Simulation summary

With DD-r2SCANH, we obtain for As substituting for Ge in stannite Cu2ZnGeS4 (space group I-42m) (1 in 5) (remark: doubtful) a theoretical max. energy gap near EF of 0.789 eV. As measured, undoped Cu2ZnGeS4 (stannite, I-42m) has a band gap of 2.25 eV (300 K, direct).
Calculations on Li2MnSiO4 (space group Pmn21) with HLE16 yield a theoretical max. energy gap near EF of 4.730 eV and a theoretical occupied-unoccupied gap of 4.730 eV.